Computed values

crystal, space group, theory, result
monoclinic W(PO4)F, "C2/c, #15", r2SCAN+U, splitting between the top valence band and the next same-spin band 0.00 eV
Ba2RuO2Se2, C2/m, r2SCAN, splitting between the top valence band and the next same-spin band 0.14 eV
triclinic Rb2FeBr4, "P-1, #2", r2SCAN+U+rVV10, splitting between the top valence band and the next same-spin band 0.00 eV
triclinic Ba3Bi2RuO9, "P-1, #2", r2SCAN, splitting between the top valence band and the next same-spin band 0.29 eV
trigonal FrCe(SO4)2, "P-3, #147", r2SCAN+U, splitting between the top valence band and the next same-spin band 2.35 eV; energy offset to the valence-band maximum of the other spin channel 2.36 eV
trigonal BaUNbO6, "P-31c, #163", r2SCAN+U, splitting between the top valence band and the next same-spin band 0.00 eV; energy offset to the valence-band maximum of the other spin channel 1.35 eV
orthorhombic MgFe2O4, "Cmcm, #63", r2SCAN+U, splitting between the top valence band and the next same-spin band 0.01 eV
triclinic Cu5O2(AsO4)2, "P-1, #2", r2SCAN, splitting between the top valence band and the next same-spin band 0.31 eV
monoclinic CaMnF5, "C2/c, #15", r2SCAN+U, splitting between the top valence band and the next same-spin band 0.00 eV